1. cesium scandium fluoride (CsScF4) (#123): r²SCAN magnetic moment 0.00 μB per atom
2. lithium barium silver hydride (LiBa2AgH6) (#123): r²SCAN magnetic moment 0.00 μB per atom
3. Mn3O4 (I41/amd): HSE06 magnetic moment 0.00 μB per atom; vs expt.: saturation moment per atom = 0.264 μB (body-centred tetragonal)
4. vanadium diantimonide (#140): r²SCAN magnetic moment 0.00 μB per atom
5. NbSeSCl2 (#12): r²SCAN+rVV10 magnetic moment 0.00 μB per atom
6. barium hafnium nitride (BaHfN2) (#129): PBE magnetic moment 0.00 μB per atom
7. Ni-Cu-Zn compound NiCuZn (#44): PBEsol magnetic moment 0.00 μB per atom
8. silver tantalum fluoride (AgTaF9) (#1): r²SCAN (remark: the magnetic order is undecided) magnetic moment 0.09 μB per atom
9. Li-Cu-Al compound Li2CuAl (#216): r²SCAN+rVV10 magnetic moment 0.00 μB per atom
10. lithium zinc manganese sulfide (LiZnMn2S4) (#82): r²SCAN magnetic moment 1.12 μB per atom
11. bismuth palladium oxide (BiPd2O4) (#131): PBE magnetic moment 0.00 μB per atom
12. LiBiSe2 (Fd-3m): r²SCAN+rVV10 magnetic moment 0.00 μB per atom
13. ordered GeTe0.5S0.5 (#8): rev-vdW-DF2 magnetic moment 0.00 μB per atom
14. rubidium gold telluride (RbAuTe) (#194): HSEsol magnetic moment 0.00 μB per atom
15. yttrium copper silicide (Y3Cu4Si4) (#71): r²SCAN magnetic moment 0.00 μB per atom
16. V2CN (#160): r²SCAN magnetic moment 0.00 μB per atom
17. InEuBS4 (#82): r²SCAN+rVV10 (remark: the magnetic order is undecided) magnetic moment 1.00 μB per atom
18. lithium iron aluminum oxide (LiFe4AlO8) (#12): r²SCAN magnetic moment 0.00 μB per atom; vs expt.: Li(Fe0.8Al0.2)5O8 (alloy): saturation moment per atom = 0.0886 μB (absolute saturation, 0 K)
19. sodium lithium bromide (NaLi2Br3) (#36): r²SCAN magnetic moment 0.00 μB per atom
20. barium calcium rhodium hydride (BaCa3Rh3H12) (#166): PBEsol magnetic moment 0.00 μB per atom
21. potassium lithium oxide (K2Li4O3) (#139): r²SCAN+rVV10 magnetic moment 0.00 μB per atom
22. FePS (#43): r²SCAN magnetic moment 0.00 μB per atom
23. ZnNi3Al2O8 (Cm): r²SCAN+U magnetic moment 0.29 μB per atom
24. manganese arsenide (Mn3As) (#223): r²SCAN magnetic moment 0.85 μB per atom
25. TiGe2SiO8 (#5): r²SCAN+rVV10 magnetic moment 0.00 μB per atom
26. W-Co compound W7Co (#12): PBEsol (remark: not the ground state) magnetic moment 0.23 μB per atom
27. Be2Na2Si3O9 (#62): r²SCAN magnetic moment 0.00 μB per atom
28. SnCsBSe3 (#9): r²SCAN+rVV10 magnetic moment 0.00 μB per atom
29. Na-Ca-Al compound NaCaAl4 (#216): PBEsol magnetic moment 0.00 μB per atom
30. tantalum osmium iridium boride (Ta3OsIrB2) (#38): PBE magnetic moment 0.00 μB per atom
31. MoTiI2Cl4 (#5): r²SCAN+U+rVV10 magnetic moment 0.00 μB per atom
32. magnesium zinc oxide (MgZn5O6) (#157): r²SCAN magnetic moment 0.00 μB per atom